Crystal  Symmetry  Functional  Unit cell volume (Z = 2) [Å³]  Volume per atom [Å³]
B2Te5  I4/m  r2SCAN+rVV10  371.1  26.51